DFT results

| compound | space group | case | method | 50% quantile of the κL-weighted phonon frequency distribution for a 100 nm grain size [1/cm] | 90% quantile of the κL-weighted phonon frequency distribution for a 100 nm grain size [1/cm] |
|---|---|---|---|---|---|
| Sr2TiO(PO4)2 | Cc | at 300 K | r²SCAN | 83 | 619 |
| laihunite (Fe3Si2O8) | - | at 600 K | r²SCAN+U | 86 | 235 |
| CuCrTeO6 | P4_2nm | at 600 K | r²SCAN | 106 | 233 |
| PdAu2F8 | P2_1/c | at 600 K | r²SCAN | 37 | 119 |
| WSe2 | P6_3mc | at 300 K | r²SCAN+rVV10 | 79 | 120 |
| Zr2Pd2InSb | I-42d | at 600 K | r²SCAN | 75 | 155 |
| CoMnV4O12 | P1 | at 300 K | r²SCAN+U | 82 | 695 |
| SrPb2O2Se | P2_1/m | at 600 K | r²SCAN | 46 | 454 |